DFT results

Cl6InTlZr (P-31c)
functional: r2SCAN+rVV10
number of 6s electrons per thallium atom in filled states: 2.0
centre of gravity of the occupied Tl 6s states with respect to the top of the valence band: -3.48 eV
number of 6p electrons per thallium atom in filled states: 0.7
number of 5s electrons per indium atom in filled states: 1.9
centre of gravity of the occupied In 5s states with respect to the top of the valence band: -1.61 eV
number of 5p electrons per indium atom in filled states: 0.7

BiO4Te (Cc)
functional: DFT (r2SCAN)
number of 6s electrons per bismuth atom in filled states: 1.8
centre of gravity of the occupied Bi 6s states with respect to the top of the valence band: -7.83 eV
number of 6p electrons per bismuth atom in filled states: 1.3
centre of gravity of the occupied Bi 6p states with respect to the top of the valence band: -3.72 eV
number of 5s electrons per tellurium atom in filled states: 1.1
centre of gravity of the occupied Te 5s states with respect to the top of the valence band: -8.97 eV